hexagonal Li₃Sb (P6₃/mmc) by PBE -> magnetic moment per atom 0.0 Bohr magnetons per atom
LiYCoGa5 (P4/nmm) by r2SCAN -> magnetic moment per atom 0.0 Bohr magnetons per atom
hexagonal Ba₂Mg₃GeSb₂ (P6₃/mmc) by r2SCAN -> magnetic moment per atom 0.0 Bohr magnetons per atom
SrCrO4 (I41/a) by r²SCAN+rVV10 -> magnetic moment per atom 0.0 Bohr magnetons per atom
Cs3NbSe2S2 (Fmm2) by r²SCAN+rVV10 -> magnetic moment per atom 0.0 Bohr magnetons per atom
orthorhombic CsScTi₂O₆ (Imm2) by r2SCAN -> magnetic moment per atom 0.0 Bohr magnetons per atom
YTi2O5F (P21/m) by r2SCAN -> magnetic moment per atom 0.0 Bohr magnetons per atom
orthorhombic Sc₂Se₂BrCl (Pmm2) by HSE06+D3 -> magnetic moment per atom 0.0 Bohr magnetons per atom